Simulation summary

compound & space group & theory & modulus of elasticity in shear [GPa] & elastic modulus [GPa] & Poisson's ratio σ & crystallographic density D$_x$ [g/cm³] & K [GPa] & Ranganathan–Ostoja-Starzewski anisotropy index \\
\hline
La$_3$Au$_2$In$_4$ & No. 12 & r2SCAN & 35.0 & 89.2 & 0.28 & 8.72 & 63.9 & 0.23 \\
BaSr2In6O12 & P-6 & r2SCAN & 64.5 & 168 & 0.30 & 6.91 & 142 & 0.10 \\